DFT results

formula & space group & system & experimental value & functional & result \\
\hline
Nb$_{11}$Os & Immm & - & - & MACE-MPA-0 (machine-learned potential) & lowest zone-center optical phonon frequency (negative if imaginary) 109.5 1/cm \\
AsLi$_{3}$O$_{4}$ & I$\bar{4}$2m & - & - & GAM & lowest zone-center optical phonon frequency (negative if imaginary) 243.7 1/cm; orientationally averaged electronic relative permittivity ε$_{r}$,∞ 2.718; directionally averaged long-wavelength refractive index 1.649; birefringence (n$_{e}$ − n$_{o}$) 0.011 \\
CdGa$_{2}$O$_{4}$ & P$\bar{4}$2m & - & - & r2SCAN & lowest zone-center optical phonon frequency (negative if imaginary) 86.84 1/cm \\
Cs$_{2}$F$_{6}$Si & Fm$\bar{3}$m & - & refractive index = 1.391 (cubic, at 589 nm) & r2SCAN & lowest zone-center optical phonon frequency (negative if imaginary) 65.85 1/cm; orientationally averaged electronic relative permittivity ε$_{r}$,∞ 1.967; directionally averaged long-wavelength refractive index 1.403; birefringence (n$_{e}$ − n$_{o}$) 0.000 \\
Cd$_{2}$OSe & P3m1 & at 1 GPa & - & N12 & lowest zone-center optical phonon frequency (negative if imaginary) 28.15 1/cm \\
rock-salt CdSe & - & +2% biaxial strain in the (001) plane, other dimensions held & - & HSE06 & lowest zone-center optical phonon frequency (negative if imaginary) 43.12 1/cm \\
CaYNi2 & P4/mmm & on the lattice of CaYPt2 & - & PBEsol & lowest zone-center optical phonon frequency (negative if imaginary) 77.25 1/cm \\
HfN$_{2}$STi & I4mm & -1% biaxial strain in the (001) plane & - & HSE06 & lowest zone-center optical phonon frequency (negative if imaginary) 51.39 1/cm \\
ordered Hf$_{0.5}$Zr$_{1.5}$Cu & P4mm & - & - & r2SCAN & lowest zone-center optical phonon frequency (negative if imaginary) 68.16 1/cm \\
AsSeCl & P3m1 & at 2 GPa & - & r2SCAN+D3(BJ) & lowest zone-center optical phonon frequency (negative if imaginary) 103.8 1/cm \\
As$_{2}$BaCrNi & I$\bar{4}$m2 & +1.2% biaxial strain in the (100) plane & - & PBEsol & lowest zone-center optical phonon frequency (negative if imaginary) 84.83 1/cm \\
AuHf$_{5}$ & P4/mmm & - & - & vdW-DF3-opt1 & lowest zone-center optical phonon frequency (negative if imaginary) 62.08 1/cm \\
L12 CrPt$_{3}$ & Pm$\bar{3}$m & +0.75% biaxial strain in the (001) plane & - & HSE06 & lowest zone-center optical phonon frequency (negative if imaginary) 121.1 1/cm \\
LuSe$_{4}$Ta & P2/c & -2% uniaxial strain along [010] & - & PET-OMat-S (machine-learned potential) & lowest zone-center optical phonon frequency (negative if imaginary) 44.02 1/cm \\
AlAsBSb & Pmm2 & +1% biaxial strain in the (001) plane & - & PBEsol & lowest zone-center optical phonon frequency (negative if imaginary) 69.33 1/cm; isotropic average of the lattice thermal conductivity tensor at 300 K 40.77 W m-1 K-1; mean κ$_{lat}$ of the monoisotopic crystal at T = 300 K 41.97 W m-1 K-1 \\
As$_{2}$B$_{3}$InP$_{2}$ & Amm2 & - & - & LDA & lowest zone-center optical phonon frequency (negative if imaginary) 47.89 1/cm \\